Formula	Symmetry	System	Theory	Result
rhombohedral ZnAuF₆	R-3	-	r²SCAN	mean Zn Bader volume 8.4 Å^3; mean Au Bader volume 13.1 Å^3; mean F Bader volume 13.6 Å^3
orthorhombic BaGa₂O₄	Ama2	-	r²SCAN	second-order elastic constant C11 129 GPa; second-order elastic constant C12 64.9 GPa; second-order elastic constant C13 41.9 GPa; second-order elastic constant C22 163 GPa; second-order elastic constant C23 66.4 GPa; second-order elastic constant C33 122 GPa
orthorhombic Sc₂TiO₅	Cmc2₁	-	r²SCAN	electron m* (∥ a) 1.3 mₑ; electron effective mass along the c axis 10 mₑ
cubic Pt₃O₄	Pm-3n	-0.5% uniaxial deformation along [001]	r²SCAN	total energy per atom referenced to zero strain 0.239 meV per atom; axial stress under uniaxial loading (tensile positive) -1.086 GPa
monoclinic Mg₃In₄Sn	C2/m	-	r²SCAN	calculated bandgap energy 0.00 eV
orthorhombic MgHg₂Se₂S	Cmc2₁	-	r²SCAN+rVV10	calculated Eg^dir 0.76 eV
BiPdScSe3	P21/m	-	r²SCAN+rVV10	hull distance 92 meV per atom; atomisation energy per atom 4.19 eV/atom; density ρ 7.25 g/cm^3; DFT+SOC formation energy -0.936 eV/atom
triclinic MnV₂TeO₇	P-1	-	r²SCAN+U	isochoric specific heat capacity (298 K) 0.517 J/(g K)